DFT (r2SCAN) run on strontium iridium arsenide SrIrAs [P213, cubic] finished: formation energy = -0.9 eV/atom
DFT (r2SCAN) run on intermetallic La4InGa3 [R-3m, rhombohedral] finished: formation energy = -0.6 eV/atom
r2SCAN+D4 run on double perovskite lanthanum magnesium titanate finished: formation energy = -3.6 eV/atom
rev-vdW-DF2 run on zinc mercury telluride ZnHgTe2 [P21/m, monoclinic] finished: formation energy = -0.2 eV/atom
DFT (r2SCAN) run on Sn2Zn5Se2Te5 [R3m] finished: formation energy = -0.4 eV/atom
DFT (r2SCAN) run on silver hexafluoroantimonate(V) (AgSbF6) [Ia-3, cubic] finished: formation energy = -2.2 eV/atom
DFT (r2SCAN) run on MgZn2As2O8 [P21/c, monoclinic] finished: formation energy = -1.8 eV/atom
DFT (r2SCAN) run on promethium terbium nitride PmTb3N4 [P2/c, monoclinic] finished: formation energy = -1.9 eV/atom
BEEF-vdW run on cadmium tetraphosphide (CdP4) [P21/c, monoclinic] finished: formation energy = -0.1 eV/atom
hybrid DFT (HSE06) run on intermetallic Ba4Hg3Ga [Pmm2, orthorhombic] finished: formation energy = -0.5 eV/atom
DFT (r2SCAN) run on intermetallic La3Ni2Sn3 [Cmcm, orthorhombic] finished: formation energy = -0.7 eV/atom
hybrid DFT (HSE06) run on Pb3TiO5 [P4mm] finished: formation energy = -1.7 eV/atom